Calculations on orthorhombic Ba1 Co1 Pu1 Se3 [No. 63] with r2SCAN+rVV10 yield an average net Bader charge per Ba atom of 1.45 e, an average net Bader charge per Co atom of 0.45 e, an average net Bader charge per Pu atom of 1.64 e and an average net Bader charge per Se atom of -1.18 e.
With DFT-r2SCAN, we obtain for trigonal Ca1 Pt2 Sc1 Zn2 [No. 164] a CIELAB lightness L* of 81, an a* of 3, a color parameter b* of 10 and a CIE 1976 a,b chroma of 11.
Calculations on rhombohedral Al1 S6 Sc2 Y1 [No. 146] with DFT-r2SCAN yield an E_above_hull of 88 meV atom⁻¹, a cohesive energy E<sub>c</sub> of 5.28 eV per atom and a crystal density of 3.12 g/cm³.
With r2SCAN+rVV10, we obtain for trigonal Hg1 S1 Sn1 [No. 156] (remark: without LO-TO splitting) a maximum zone-center phonon frequency (no LO-TO splitting) of 314 cm-1.
Calculations on rhombohedral Ge1 Mg1 Se3 [No. 148] with SevenNet-0 (machine-learned potential) yield a formation enthalpy of -0.51 eV per atom.
Calculations on alpha-FeSO<sub>4</sub> with r2SCAN+U and HSE06 yield an ε<sub>∞</sub> of 2.84, a vibrational part of the static dielectric constant of 4.38, an optical refractive index of 1.69, a linear birefringence of 0.016, an electronic zero-frequency reflectivity R(0) of 0.065 and an optical polarizability of 6.34 Å³ per formula unit.
With DFT-r2SCAN, we obtain for orthorhombic Ca2 O4 V1 [No. 55] (FM spin arrangement) a formation enthalpy of -3.07 eV per atom.
Calculations on trigonal Ba1 Cd1 Te2 [No. 156] with DD-RSH-CAM with spin-orbit coupling yield a calculated DD-RSH-CAM direct–fundamental gap difference E<sub>g</sub>,dir − E<sub>g</sub> of 0.00 eV.
With r2SCAN+rVV10, we obtain for monoclinic Mn1 Pt2 Te6 [No. 12] a bulk elastic modulus of 36 GPa.
With r2SCAN+rVV10, we obtain for C28H46Pb [P-1] a mean atomic volume of 8.4 Å3/atom.
With r2SCAN+rVV10, we obtain for the 121Sb Mössbauer parameters of orthorhombic Mg1 Sb1 [No. 61] an isomer shift at Sb nuclei (InSb standard) of 0.22 mm/s, a quadrupole coupling eQV_zz at the Sb site of -18.14 mm/s, an EFG V<sub>zz</sub> (Sb) of 41.4 ×10²¹ V/m² and an EFG asymmetry parameter η at the Sb site of 0.07.
With r2SCAN with HSE06 band edges, we obtain for a Se-for-S substitution (SeS) in rhombohedral Au3 S3 Sb1 [No. 161] (in the growth regime where the defect forms most readily) an energy of formation for net charge 0 with the electron chemical potential at the VBM of 0.06 eV and an energy of formation for net charge -2 with the electron chemical potential at the VBM of 4.52 eV.
Calculations on hexagonal Ni5 Pt1 [No. 187] (+1.5% biaxial strain parallel to (0001)) with DFT (LDA) yield a D(E) averaged from about 0.2 eV below to about 0.2 eV above E<sub>F</sub> of 1.964 states/eV per atom, a spin polarization near the Fermi level of -79.57 %, a maximum local spin moment of 0.662 μB and an average in-plane normal stress (+ tensile, − compressive) of 5.672 GPa.
With DFT-HSE06, we obtain for monoclinic Te5 Zr1 [No. 8] a calculated lowest direct bandgap of 0.91 eV, a calculated SOC-corrected band gap of 0.30 eV and a calculated lowest direct bandgap including spin-orbit interaction of 0.52 eV. As measured, Te5 Zr1 (Cmcm) has a band gap of 0.01 eV (single crystal, approximate, chemical vapour transport grown, resistivity peak at 145 K).
Calculations on zinc-blende GaP [F-43m] with BLYP yield a maximum phonon frequency at Γ with the non-analytical term correction of 362 cm-1 and an ω<sub>LO</sub>(q → 0) of 362 cm-1. In the lab, it shows a zone-centre LO phonon of 403 cm⁻¹ (approximate, 430 nm particles with bulk-like spectrum, Raman scattering).
Calculations on orthorhombic Ga1 Ge1 La1 Sr1 [No. 38] with DFT-r2SCAN yield a magnitude of C<sub>Q</sub>(La) of 21.0 MHz, a max. NQR freq. (La) of 4.45 MHz, an EFG V<sub>zz</sub> (Ga) of 6.67 ×10²¹ V/m², an EFG asymmetry parameter η at the Ga site of 0.97, a magnitude of C<sub>Q</sub>(Ga) of 27.6 MHz and a max. NQR freq. (Ga) of 15.8 MHz.